Formula & Symmetry & Case & experiment & Method & Remark & net magnetization [μB per atom] \\
\hline
tetragonal CaNi₉Sn₂ & P4/mbm & - & - & r²SCAN & - & 0.0 \\
tetragonal Sc₃Hf₃Os₄Ir₂ & P4/mmm & - & - & r²SCAN & - & 0.0 \\
rhombohedral PbRe₂O₆ & R3̄m & - & - & r2SCAN+rVV10 & the magnetic order is undecided & 0.0 \\
cubic Ta₂RuAu & Fm3̄m & - & - & r²SCAN & the magnetic order is undecided & 0.0 \\
monoclinic HgSnGeAsP & Pm & - & - & HSE06 & - & 0.0 \\
trigonal MgMnTeO₆ & P312 & under 2 GPa pressure & - & r²SCAN & not the ground state & 0.3 \\
monoclinic C₄H₁₂CuN₂O₄ & P2₁/c & under 1 GPa pressure & - & rVV10 & - & 0.0 \\
orthorhombic NbFeB₃ & Cmcm & - & - & r²SCAN & - & 0.0 \\
rhombohedral lanthanum ferrite & - & - & LaFeO3 (orthorhombic perovskite, Pnma): saturation moment per atom 0.0088 μB (single crystal, in a saturating field, weak ferromagnetic moment of canted antiferromagnet) & WC & - & 0.8 \\
orthorhombic BaPb & Cmcm & - & - & r²SCAN & - & 0.0 \\
tetragonal Zr₅H₈ & I4/m & - & - & PBEsol & - & 0.0 \\
tetragonal MnFe₂MgN & P4/mmm & +1% (001) biaxial strain & - & HSE06 & - & 1.6 \\
cubic VRh & Pm3̄m & - & - & HSE06 & - & 1.0 \\
orthorhombic Mg₃SbP & Pba2 & - & - & r2SCAN+rVV10 & - & 0.0 \\
orthorhombic Cs₂Bi₂O₅ & Imma & - & - & HSE06 & - & 0.0 \\
monoclinic BaCu(SeO₃)₂ & C2/c & - & - & r²SCAN & - & 0.0 \\
cubic Na₃Zn₄InF₁₂ & Im3̄ & - & - & r2SCAN+rVV10 & - & 0.0 \\
monoclinic CaSiAs₂S₆ & P2₁ & - & - & r²SCAN & - & 0.0 \\
tetragonal YMn₂Si₂ & I4/mmm & - & - & r²SCAN & - & 0.9 \\
monoclinic Li₄ZnFeO₆ & C2 & - & - & r2SCAN+U & - & 0.0 \\
tetragonal CaCuSb & P4/nmm & - & - & PBEsol & - & 0.0 \\
tetragonal HoIr₂Si₂ & P4/nmm & - & - & r²SCAN & 4f moments left out & 0.0 \\
orthorhombic TiVTa₂O₈ & Imm2 & - & - & r2SCAN+rVV10 & - & 0.2 \\
monoclinic TlSrTiBr₆ & Cc & - & - & r2SCAN+U+rVV10 & - & 0.1 \\
CaPbSe2 & I41/amd & - & - & r2SCAN+rVV10 & - & 0.0 \\
Co3Sb4O6F6 & R3 & - & - & r2SCAN+U+rVV10 & - & 0.0 \\
WMn & Pm-3m & - & - & r²SCAN & - & 0.7 \\
trigonal W₃SiN₅ & P3̄1m & - & - & r²SCAN & - & 0.0 \\
orthorhombic TiIr₂ & Immm & - & - & r²SCAN & - & 0.0 \\
tetragonal K₂AgCl₄ & P4/mmm & - & - & r2SCAN+rVV10 & - & 0.0 \\
cubic Fe₂Pt₂O₇ & Fd3̄m & - & - & r2SCAN+U & - & 0.0 \\
orthorhombic Cu₂CdSnTe₂Se₂ & Fmm2 & - & - & r2SCAN+rVV10 & - & 0.0 \\